First-principles data

With DFT-r2SCAN, we obtain for BaRh2Cu (R3m, No. 160) a Cu quadrupolar coupling magnitude of 27.0 MHz and a frequency of the uppermost Cu NQR line of 13.5 MHz.

With DFT-r2SCAN, we obtain for Sr2LaIrO6 (P21/c, No. 14) an electronic density of states at the Fermi level N(EF) of 0.23 per eV per atom.

With DFT-r2SCAN, we obtain for CaP7 (P21/c, No. 14) a stiffness matrix element C44 of 26.5 GPa, a stiffness matrix element C55 of 39.3 GPa, a stiffness matrix element C66 of 32.8 GPa, a stiffness matrix element C15 of 7.8 GPa, a stiffness matrix element C25 of 8.2 GPa and a stiffness matrix element C35 of 4.1 GPa.

With r2SCAN+rVV10, we obtain for Bi2Sn3Te6 (R-3m, No. 166) a maximum acousto-optical figure of merit n⁶p²/(ρv³) for longitudinal sound waves of 17786.3 10⁻¹⁵ s³/kg, a Brillouin figure (n⁷p²/ρv)_max of 265495 10⁻⁹ m² s/kg, a dn_avg/dP of 344.84 10⁻³ per GPa and a stress-optical constant C_max of 314.72 per TPa.

Calculations on the 193Ir Mössbauer spectrum of V2IrAl (F-43m) with DFT-r2SCAN yield a δ(Ir) relative to metallic Ir of 0.90 mm/s and a QS(Ir) of 0.00 mm/s.

Calculations on Sr2Pa(SH)S4 (Cmc21, No. 36) with DFT-r2SCAN yield a volume of 23.7 Å3/atom.

With DFT-PBEsol, we obtain for GeSi5 (I-4m2, No. 119) (remark: without LO-TO splitting) a highest Γ-point phonon frequency of 495 1/cm.

With DFT-r2SCAN, we obtain for the VGe2/Si(001) contact an interfacial energy per unit area (γ_int) of 1.09 J/m2.